DFT results

compound & symmetry & functional & Frohlich mass (hole) [m_e] & Frohlich mass (electron) [m_e] \\
\hline
Mg3N2 & Ia-3 & r2SCAN & 11 & 0.22 \\